Task: estimate the r²SCAN+rVV10 result for Rb2NaAu3Bi2 in P21/m.
Answer: cell volume V 485.6 Å³, number of formula units Z 2 and volume per atom 30.35 Å³

Q: What does hybrid DFT (HSE06) give for 1:2 ordered perovskite barium magnesium tantalate?
A: The cell volume V is 204.7 Å³ and the number of atoms in the cell is 15.

Q: What does PBEsol+U give for Ba2TiSnO6 in Fm-3m?
A: The cell volume V (40 atoms) is 533.0 Å³.

Q: What does r²SCAN+U+rVV10 give for manganese(II) hexafluoroarsenate (Mn(AsF6)2) in R-3?
A: The cell volume V (hexagonal axes, Z = 12) is 2207 Å³ and the volume per atom is 12.26 Å³.

Q: What does r²SCAN+rVV10 give for CdI2-type tin(IV) selenide?
A: The cell volume V (Z = 1) is 79.23 Å³ and the volume per atom is 26.41 Å³.

Task: estimate the DFT (r2SCAN) result for Ba2CaRuSb3 in P1.
Answer: cell volume V 1849 Å³, number of formula units Z 8 and volume per atom 33.01 Å³

Q: What does TPSS give for wurtzite AlN in P63mc?
A: The cell volume V (4 atoms) is 42.13 Å³ and the volume per atom is 10.53 Å³.

Q: What does DFT (r2SCAN) give for InGaSbAs in Pm?
A: The cell volume V is 229.9 Å³, the number of atoms in the cell is 8 and the volume per atom is 28.74 Å³.

Q: What does DFT (r2SCAN) give for K3CdZn2F9 in P-3m1?
A: The cell volume V is 215.2 Å³ and the number of atoms in the cell is 15.

Task: estimate the GFN1-xTB (tight binding) result for Al5P2As3 in R3m.
Answer: cell volume V (hexagonal axes) 644.7 Å³, number of formula units Z 3 and volume per atom 21.49 Å³

Q: What does DFT (r2SCAN) give for Nb14MoRu in Cmmm?
A: The cell volume V (32 atoms) is 560.6 Å³.

Q: What does DFT-PBEsol give for double perovskite Ba2ScNbO6?
A: The cell volume V (40 atoms) is 549.5 Å³ and the volume per atom is 13.74 Å³.